Simulation summary

crystal, space group, functional, bulk modulus B [GPa]
RhPt3Si4, Pm, DFT (r2SCAN), 201
SrPd5Sn3, Pnma, DFT-PBEsol, 112
Ba5InAl5, P-6m2, DFT (r2SCAN), 28
NiRhSi, P4/nmm, DFT (r2SCAN), 237
Sc2PS, P4/mmm, DFT-PBEsol, 108
Pd3Bi2S2, I213, r2SCAN+rVV10, 78
CuMg2V2O8, P-1, r2SCAN+U, 77
Pb2O3, P21/c, DFT (r2SCAN), 78